r²SCAN+rVV10 run on monoclinic Tl3YSb2Te6 [C2/m, #12], 121Sb Mössbauer effect finished: isomer shift at Sb nuclei (InSb standard) = -6.71 mm/s, signed quadrupole coupling constant (QCC) of Sb = 1.07 mm/s, main component Vzz of the EFG tensor at Sb = -2.45 ×10²¹ V/m², electric field gradient asymmetry η at the antimony nucleus = 0.15
r2SCAN meta-GGA run on monoclinic Li7SbAs4 [C2/c, #15], 121Sb Mössbauer effect finished: isomer shift at Sb nuclei (InSb standard) = 1.02 mm/s, signed quadrupole coupling constant (QCC) of Sb = -0.36 mm/s, main component Vzz of the EFG tensor at Sb = 0.82 ×10²¹ V/m², electric field gradient asymmetry η at the antimony nucleus = 0.19